Computed values

Task: estimate the HSE06 hybrid DFT result for CaMgGe [Pnma].
Answer: total magnetic moment 0.00 μB/formula unit

Task: estimate the r²SCAN+rVV10 result for SeSn [P6_3mc].
Answer: total magnetic moment 0.00 μB/formula unit

Q: What does HSE06 hybrid DFT give for Be4HgTe5 [I-4]?
A: The total magnetic moment is 0.00 μB/formula unit.

Q: What does r2SCAN meta-GGA give for Cr3F6NaO2 [P2_1/c] (remark: another spin order may be lower)?
A: The total magnetic moment is 3.0 μB/formula unit.

Q: What does TASK give for Tl2MnSnTe4 [I-42m]?
A: The total magnetic moment is 0.00 μB/formula unit.

Q: What does DFT-LDA give for α-MnO4S (remark: other calculations of this phase find no net moment)?
A: The total magnetic moment is 5.00 μB/formula unit.

Q: What does HSE06 hybrid DFT give for La2Mo3O12 [C2/c]?
A: The total magnetic moment is 0.00 μB/formula unit.

Q: What does r2SCAN meta-GGA give for NdO12Sm2Ta3 [P2_1/c] (remark: 4f moments left out)?
A: The total magnetic moment is 0.00 μB/formula unit.